YF3 (001) with a Ta (110) overlayer; r2SCAN+rVV10; interface distance d_int 2.16 Å